CaNi2PtAl2 (Cmmm) was studied in GAM, where its aggregate compressional wave velocity V_P equals 5.433 km s⁻¹, its transverse sound velocity v_t of the polycrystalline aggregate equals 3.198 km s⁻¹ and its Debye characteristic temperature from elastic data equals 418.0 K.
Within PET-OMat-S (machine-learned potential), cubic Ti3Ru (Fm-3m) is found to have an aggregate compressional wave velocity V_P of 5.095 km s⁻¹, a transverse sound velocity v_t of the polycrystalline aggregate of 2.020 km s⁻¹ and a Debye characteristic temperature from elastic data of 272.5 K.